DFT results

Compound  Symmetry  System  Theory  Remark  Result  observed
patrónite (vanadium tetrasulphide)  -  -  r2SCAN+rVV10  -  field gradient Vzz (V) -2.15 ×10²¹ V/m²; field gradient's asymmetry (V) 0.74; quadrupole coupling size (V) 2.70 MHz; highest NQR line (V) 0.545 MHz  -
Ca2Se7O16  P1  temperature: 300  Boltzmann equation in r2SCAN  -  mean lattice thermal conductivity in r2SCAN at 300 K 0.69 W/(m K); lattice thermal conductivity in its worst direction at 300 K by the Boltzmann equation in r2SCAN 0.53 W/(m K); ratio of the best direction's lattice thermal conductivity to the worst's at 300 K by the Boltzmann equation in r2SCAN 1.49; mean width of the phonons, as a share of their frequency, at 300 K by the Boltzmann equation in r2SCAN 5.62 %; share of the lattice thermal conductivity that is tunnelling between modes at 300 K by the Boltzmann equation in r2SCAN 49.92 %  -
zinc-blende BeSe  F-43m  -  HSE06  -  calculated least direct gap 5.43 eV; density 4.28 g/cm³; energy above competing phases -939 meV/atom  smallest direct gap 5.5 eV (zincblende, direct gap at zone centre), density 4.315 g/cm³ (sphalerite)
film of face-centered cubic Pt(111) on tetragonal VNi3(112)  -  -  r2SCAN+rVV10  -  work of separation 5.05 J/m²; shortest distance across 2.40 Å; contact potential 0.594 eV  -
rhodium antimonide Rh3Sb  P6_3/mmc  -  SevenNet-0 (machine-learned potential)  without LO-TO splitting  highest zone-center phonon 192 cm⁻¹  -
ordered Ga0.875Al0.125As  F-43m  -  r2SCAN+SOC  -  valence split off energy 0.32 eV; valence spin splitting 0.00 meV; conduction spin splitting 0.00 meV  -
CsAl2I6F (100)  Pa-3  -  r²SCAN  -  surface ionization energy 6.86 eV  -
MnFe14Si  Cmmm  -  r²SCAN  -  magnetisation 2.41 T; spin polarisation at Fermi level -44 %  -
NaDySe2  R-3m  Zr on Dy's site  r2SCAN+rVV10 with HSE06 band edges  further charges may be stable  emission width at 300 K (hole capture at charge 0) 0.33 eV  -
CuTlGeS4  I-4  -  PET-OMat-S (machine-learned potential)  -  shear modulus (Hill average) 17.61 GPa; Young's modulus (Hill average) 44.84 GPa; elastic constant C11 47.29 GPa; elastic constant C12 20.70 GPa; elastic constant C13 28.80 GPa; elastic constant C33 47.13 GPa  -
potassium neptunium vanadium oxide K2Np3VO12  C2/m  -  r²SCAN  -  effective density of valence states at 300 K 1.1e+20 per cm³; distance to the next valence band of its spin 0.76 eV; distance to the valence top of the other spin 0.94 eV  -
manganese tin fluoride MnSnF6  Fm-3m  -  HSE06  -  calculated band gap 3.94 eV  -
Bi2CuO4  P4/ncc  -  Meep, on r2SCAN with the gap of HSE06  -  wire-grid extinction ratio at 365 nm 4.1 dB; wire-grid transmittance at 365 nm 88 %  -
MgCu2SiS3Se  Cm  Cl substituting for S (site 1 of 2), 1 in 15  evGW@r2SCAN  -  calculated widest gap near the Fermi level 1.601 eV; calculated gap between filled and empty levels 1.601 eV  -
LuBiSc2(BO3)4  P1  -  r²SCAN  -  electron self-trapping energy 1.08 eV; depth of the self-trapped electron's level 2.53 eV; self-trapping energy of an electron on a metal or metalloid 1.08 eV  -
Na2Mg6(CO3)7  P-3c1  -  r²SCAN  -  calculated least direct gap 5.82 eV  -
NaLiGeF6  P312  -  r²SCAN  -  field gradient Vzz (Na) -0.28 ×10²¹ V/m²; field gradient's asymmetry (Na) 0.00; quadrupole coupling size (Na) 0.695 MHz; highest NQR line (Na) 0.348 MHz; field gradient Vzz (Li) -0.011 ×10²¹ V/m²; field gradient's asymmetry (Li) 0.00  -
NbNi5Ga4 intermetallic  P4/mmm  -  r²SCAN  -  absorption of a small sphere in water (400 to 700 nm) 19 μm²/μm³; absorption of a small sphere in water (700 to 1350 nm) 7.7 μm²/μm³  -
quasi-skutterudite Ca3Ir4Sn13  -  -  r²SCAN  -  mean Bader basin volume (Ca) 14.3 Å³; mean Bader basin volume (Ir) 25.1 Å³; mean Bader basin volume (Sn) 24.8 Å³  -
Ti2Ta4Si3C3  C2/c  -  r²SCAN  -  formation energy -0.69 eV per atom  -
Rb3PuO4(OH)2·3H2O  C2/c  -  r2SCAN+U  -  magnetic moment 0.05 μB per atom  -
Ca4BiAsO  I4mm  hole carriers  HSE06+SOC  -  Seebeck coefficient at 300 K (doping 1e+18 per cm³) 371 μV/K; Seebeck coefficient at 300 K (doping 1e+19 per cm³) 187 μV/K; Seebeck coefficient at 300 K (doping 1e+20 per cm³) 67 μV/K; Seebeck coefficient at 300 K (doping 1e+21 per cm³) 29 μV/K  -
eta-Mo3Co3C  -  -  r²SCAN  -  zero point swelling 0.45 % of volume; volume at 300 K 12.18 Å³/atom; density at 300 K 9.28 g/cm³; static bulk modulus 250 GPa; bulk modulus at 0 K 246 GPa; bulk modulus at 300 K 241 GPa  -
TmPdGa5 intermetallic  P4/mmm  -  r²SCAN  4f moments left out  magnetic moment 0.00 μB per atom  -